Calculated properties

Crystal & Space group & Theory & Elastic shear modulus [GPa] & Young's modulus [GPa] & Poisson ratio & Density ρ [g/cm³] & Bulk modulus B [GPa] & Universal elastic anisotropy index \\
\hline
Sc$_6$Ga$_2$N (scandium gallium nitride) & Fm$\bar{3}$m & DFT (r2SCAN) & 47.5 & 120 & 0.27 & 4.16 & 85.6 & 0.68 \\